Calculated properties

Crystal & Space group & Case & Method & Remark & Result \\
\hline
monoclinic scandium gallium aluminum oxide ScGaAl$_{2}$O$_{6}$ & C2/c & electrons & r2SCAN with spin–orbit coupling & - & S (600 K, doping 1e+18 cm⁻³) -555 uV/K; S (600 K, doping 1e+19 cm⁻³) -362 uV/K; S (600 K, doping 1e+20 cm⁻³) -206 uV/K; S (600 K, doping 1e+21 cm⁻³) -134 uV/K \\
tetragonal Rb$_{2}$In$_{2}$Sb$_{2}$I (106) surface & I4/mmm & - & DFT-PBEsol & - & E$_{surf}$ 0.20 J/m² \\
rhombohedral platinum telluride Pt$_{2}$Te$_{3}$ & R$\bar{3}$m & Te 3d core level, reference: NiTe2, in space group 164 & DFT-r2SCAN & - & E$_{B}$ referred to the Fermi level 573.00 eV; core-level shift (CLS) 0.38 eV; core-level shift excluding final-state screening 0.21 eV; final-state part of the XPS binding energy shift 0.17 eV \\
orthorhombic MgB$_{2}$C$_{2}$ & Cmce & point defect P$_{\mathrm{C}}$, site 8f at 0 0.08 0.77 & r2SCAN with HSE06 band edges & - & E(+/0) - E$_{VBM}$ 1.77 eV; E$_{CBM}$ - E(+/0) 0.12 eV \\
triclinic thallium gadolinium iodide TlGdI$_{4}$ & P$\bar{1}$ & - & r2SCAN+rVV10 & - & computed E$_{g}$ 2.04 eV \\
orthorhombic strontium zirconium oxide SrZrO$_{3}$ & Pnma & point defect Li$_{\mathrm{Sr}}$, in the growth that favours it most & r2SCAN with HSE06 band edges & - & defect formation energy at the valence band maximum (q = +1) 1.62 eV; defect formation energy at the valence band maximum (q = 0) 2.26 eV; defect formation energy at the valence band maximum (q = -1) 3.11 eV \\
LaVO4 & P21/c & - & DFT-HSE06 & the highest polar mode's & TO phonon frequency at Γ 908 1/cm \\
tetragonal Sc$_{2}$GeTe & I$\bar{4}$2d & - & DFT-PBEsol & - & enthalpy of formation -0.47 eV atom⁻¹ \\
monoclinic Sn$_{2}$(OH)$_{2}$Cl$_{6}$·5H$_{2}$O & C2/c & - & r2SCAN+rVV10 & - & electron effective mass at 7° from the a axis 0.67 m₀; electron effective mass along the b axis 0.82 m₀; m$_{e}$* at 7° from the ab-plane normal 0.98 m₀ \\
tetragonal HfZrNi$_{2}$Cu$_{2}$In$_{2}$ & P$\bar{4}$m2 & - & DFT-r2SCAN & - & plasma frequency ω$_{p}$ 3.60 eV; rms band velocity at the Fermi level 4.54 ×10⁵ m/s; electrical resistivity times electron MFP 17.7 ×10⁻¹⁶ Ω m²; lowest Drude plasma frequency 3.59 eV; maximum plasma frequency 3.61 eV; ρ × λ (best axis) 17.6 ×10⁻¹⁶ Ω m² \\
SrEr2S4 & Pnma & - & DFT-r2SCAN & - & high-frequency edge of the phonon DOS 354 1/cm; frequency of the uppermost LO branch as q → 0 354 1/cm; centroid of the phonon DOS 177 1/cm; first-moment Debye temperature 340 K; width of the largest phonon bandgap 18 1/cm; phonon zero-point energy E$_{ZP}$ 33.0 meV/atom \\
KBaBi & F-43m & - & DFT-PBEsol & - & polycrystalline shear modulus in the Voigt-Reuss-Hill approximation 8.93 GPa; VRH Young's modulus 23.14 GPa; C$_{11}$ 33.38 GPa; C$_{12}$ 11.64 GPa; C$_{44}$ 7.82 GPa \\